{"formula": "KAuBr2", "sg": "R-3m", "xc": "r²SCAN+rVV10", "electron mass (in the ab plane) [m_e]": 0.88, "electron mass (along c) [m_e]": 0.32}
{"formula": "NaLi3MnH6", "sg": "R-3m", "xc": "r2SCAN", "energy above hull [meV/atom]": 36, "cohesive energy [eV/atom]": 2.40, "density [g/cm³]": 1.61}
{"formula": "CuZnTe2", "sg": "P3m1", "xc": "OFR2", "theoretical band gap [eV]": 0.00}
{"formula": "Y2Ni3GaGe4", "sg": "P-4m2", "xc": "r2SCAN", "colour CIELAB (L*)": 76, "colour CIELAB (a*)": 0.00, "colour CIELAB (b*)": 3, "colour CIELAB (C*)": 3}
{"formula": "C10H22", "sg": "P-1", "case": "at 2 GPa", "xc": "HSE06+D3", "theoretical band gap [eV]": 8.15}
{"formula": "Zr3RhN", "sg": "Cmcm", "xc": "r2SCAN", "field gradient Vzz (Rh) [×10²¹ V/m²]": 11.7, "field gradient's asymmetry (Rh)": 0.63, "field gradient Vzz (N) [×10²¹ V/m²]": -0.54, "field gradient's asymmetry (N)": 0.72, "quadrupole coupling size (N) [MHz]": 0.268, "highest NQR line (N) [MHz]": 0.249}
{"formula": "1T-CoTe2", "xc": "r²SCAN+rVV10", "states at the Fermi level per eV per atom of its element (Co 3d)": 0.50, "states at the Fermi level per eV per atom of its element (Te 5s)": 0.012, "states at the Fermi level per eV per atom of its element (Te 5p)": 0.38}
{"formula": "ordered Ca2NBr0.5I0.5", "sg": "R-3m", "xc": "PBEsol", "lowest optical phonon at the zone centre (negative if imaginary) [cm⁻¹]": 57.56, "mean electronic relative permittivity": 5.463, "long-wavelength refractive index (mean over directions)": 2.337, "birefringence (extraordinary less ordinary index)": -0.025}